Within DFT-r2SCAN, Na₃TaO₄ (C2/c, #15) is found to have a unit-cell volume of 380.2 Å³ and a number of formula units Z of 4.

Within DFT (LDA), K₂SnH₆ (P-3m1, #164) is found to have a cell volume of 114.9 Å³ and a number of formula units Z of 1.

Within MACE-MPA-0+D3(BJ) (machine-learned potential), HfSSe (P6₃mc, #186) is found to have a cell volume V of 135.9 Å³ and a number of formula units Z of 2.

Within DFT-PBEsol, ZnSeO₃ (Pbca, #61) is found to have a cell volume V of 538.0 Å³ and a number of atoms in the cell of 40.

Within PET-OMat-S (machine-learned potential), Ca₃AgIn₂ (P4/mmm, #123) is found to have a unit-cell volume of 166.8 Å³ and a number of formula units Z of 1.

Within DFT-r2SCAN, cubic Cs₃AlF₆ (Fm-3m, #225) is found to have a volume of the unit cell (40 atoms) of 795.2 Å³.

ScRhGa₅ (P4/mmm, #123) was studied in DFT-r2SCAN, where its volume of the conventional unit cell (Z = 1) equals 117.5 Å³ and its volume per atom equals 16.79 Å³.

Within PET-OMAD-S (machine-learned potential), VAl (Cmcm, #63) is found to have a volume of the unit cell of 112.2 Å³ and a number of atoms in the cell of 8.